Within r2SCAN+rVV10, Pb2HgO2I2 (C2/m, no. 12) (remark: without LO-TO splitting) is found to have a maximum zone-center phonon frequency (no LO-TO splitting) of 504 cm-1.

Within r²SCAN, Hf4ZnC2 (Cmcm, no. 63) is found to have a DOS(E_F) of 0.38 per eV per atom.

Within r²SCAN, Ti2WRh9 (R3m, no. 160) is found to have a mean Ti Bader volume of 8.9 Å^3, a mean W Bader volume of 13.2 Å^3 and a mean Rh Bader volume of 15.2 Å^3.

Ni3RhTe8 (R-3, no. 148) was studied in r²SCAN (remark: the magnetic order is undecided), where its maximum on-site magnetic moment equals 0.81 Bohr magnetons, its magnetization equals 0.04 T, its magnitude of the spin polarization at the Fermi level equals 50 % and its min(E_non-FM) − E_FM equals -38 meV per magnetic atom.

RuP2(010)/WSe2(0001) was studied in r2SCAN+rVV10 with HSE06 band edges, where its ΔE_v (RuP2 relative to WSe2) equals -0.805 eV and its ΔE_c (RuP2 relative to WSe2) equals -1.17 eV.

ZrV2CuN (P4/mmm, no. 123) (in the unit cell of ZrTi2CuN) was studied in GGA-PBEsol, where its lowest optical phonon frequency at Γ (imaginary shown as negative) equals 81.03 cm-1.

Pm-3m TmMg(100) on P4/nmm SrHCl(001) was studied in r2SCAN+rVV10, where its minimum interfacial distance equals 2.76 angstrom and its interface dipole equals 0.59 eV.

Within PET-OMat-S (machine-learned potential), TiV15 (Pm-3m) is found to have a heat of formation of 0.0 eV/atom.

Within r2SCAN+rVV10 with HSE06 band edges, a mercury vacancy in ordered Hg0.25Zn0.75Te (Pmn2_1, no. 31) (growth conditions giving the lowest defect formation energy) (remark: further charges may be stable) is found to have an E_f(q = +3, E_F = E_VBM) of 2.61 eV, an E_f(q = +2, E_F = E_VBM) of 2.31 eV, an E_f(q = 0, E_F = E_VBM) of 1.85 eV, an E_f(q = -1, E_F = E_VBM) of 1.97 eV and an E_f(q = -2, E_F = E_VBM) of 2.18 eV.

Within PET-OMAD-S (machine-learned potential), Sn2Si5Ge (Pm) is found to have a heat of formation of 0.1 eV/atom.

Interstitial oxygen in BaAl2(P2O7)2 (P-1, no. 2) was studied in r2SCAN with HSE06 band edges, where its (-/2-) defect level above the top of the valence band equals 3.83 eV and its (-/2-) defect level below the bottom of the conduction band equals 3.64 eV.

GdTa4O12 (Pm, no. 6) was studied in r²SCAN, where its shear modulus of elasticity equals 70.8 GPa, its Young's modulus equals 176 GPa, its Poisson ratio equals 0.24, its ρ equals 7.69 g cm⁻³, its inverse volume compressibility equals 113 GPa and its universal anisotropy index A^U equals 0.58.

K2Fe2O(AsO4)2 (Pnma, no. 62) was studied in r2SCAN+U, where its ΔE_hull equals 0.0 meV/atom and its ρ equals 3.64 g cm⁻³.

Within r2SCAN+rVV10, the AlF3(11−20) (rhombohedral trifluoride type)/Ru(0001) interface (remark: this method failed a lab check: a work of adhesion's change between two substrates) is found to have an interfacial work of separation of 0.440 J/m², a work of adhesion (lesser of the work of separation and twice the metal surface energy) of 0.439 J/m² and a contact angle θ of 150 deg.

Within GGA-PBEsol, KNa2MgH5 (Immm, no. 71) is found to have a lowest optical phonon frequency at Γ (imaginary shown as negative) of 105.8 cm-1, an average ε_∞ of 3.314 and a direction-averaged n(0) of 1.820.

Rb2AlPu3O12 (R-3m, no. 166) was studied in r²SCAN, where its heat of formation equals -2.6 eV/atom.

Hg3BeS4 (I-42m, no. 121) was studied in r²SCAN, where its lattice vibrational free energy at 50 K equals 36 meV/atom, its lattice vibrational free energy at 100 K equals 29 meV/atom, its lattice vibrational free energy at 200 K equals 5 meV/atom, its lattice vibrational free energy at 298 K equals -28 meV/atom, its lattice vibrational free energy at 600 K equals -172 meV/atom and its lattice vibrational free energy at 1000 K equals -421 meV/atom.

Within r2SCAN+rVV10, the CdTe(110)/Cu3NbSe4(110) interface is found to have an interfacial work of separation of 0.533 J/m², a minimum interfacial distance of 2.46 angstrom and an interface dipole of 0.212 eV.

a (21-31)-oriented ordered Ta1.5Nb1.5Sn surface (R32, no. 155) was studied in r²SCAN, where its surface energy σ equals 2.2 J/m².

Y3Ir2In3 (P-62m) was studied in r²SCAN, where its shortest Y–Ir distance equals 2.92 angstrom and its shortest Ir–In distance equals 2.95 angstrom.

BiGeTe3 (R-3, no. 148) was studied in vdW-DF-cx, where its exfoliation energy per unit area equals 21.0 meV/Å².

Within r2SCAN+rVV10, a-Ta2O5–La2O3–HfO2 (29.1 mol% Ta2O5, 28.3 mol% La2O3, 42.5 mol% HfO2) (remark: a learned potential made the glass; this method failed its lab check; its conductivities tend to be low) is found to have an Allen-Feldman thermal conductivity at 600 K of 0.823 W m-1 K-1.

Within r²SCAN, ScTiCoRu (P4mm, no. 99) is found to have a shear modulus of elasticity of 83.8 GPa, a Young's modulus of 213 GPa, a Poisson ratio of 0.27, a ρ of 7.05 g cm⁻³, an inverse volume compressibility of 154 GPa and a universal anisotropy index A^U of 0.28.

Na3Tl5 (I4/mmm, no. 139) was studied in r²SCAN, where its color coordinate L* equals 95, its a* equals -2, its CIE 1976 b* coordinate equals 6 and its CIE 1976 a,b chroma equals 7.

Within r²SCAN, the (110) surface of Ca2Pd2Al (C2/c) (ending in Ca over Pd) is found to have a mean in-plane tensile surface stress of 1.0 N/m.

Within r²SCAN, AgGa3As2Se2 (P-4m2, no. 115) is found to have a mean atomic volume of 24 Å³/atom.

The 99Ru Mössbauer spectrum of PbRuF7 (P-1) was studied in r2SCAN+rVV10, where its isomer shift at Ru nuclei with respect to a metallic Ru absorber equals 0.07 mm/s, its Ru Mössbauer quadrupole coupling constant e²qQ equals 0.10 mm/s, its Ru-site V_zz equals 1.26 ×10²¹ V/m² and its Ru-site field-gradient asymmetry parameter equals 0.14.

Neptunium-237 Mössbauer spectra of TlBa2NpO6 (C2/m, no. 12) was studied in r²SCAN, where its neptunium isomer shift referenced to NpAl2 equals -82 mm/s.

Within r2SCAN+rVV10, the Zr2InN(0001)/BiTaO4(010) interface is found to have a minimum interfacial distance of 2.01 angstrom and an interface dipole of 1.75 eV.

Within r²SCAN, a (20-1)-oriented Y2RhSi2 surface (C2/m, no. 12) (terminated by Y over YSi) is found to have an outward relaxation of surface Y atoms relative to the slab center of -0.05 angstrom.

YNi5P2 (Immm, no. 71) was studied in r²SCAN, where its C44 equals 44.3 GPa, its C55 equals 90.4 GPa and its C66 equals 78.9 GPa.

CuZnTiO4 (Imma) was studied in r²SCAN, where its B_0 equals 172 GPa.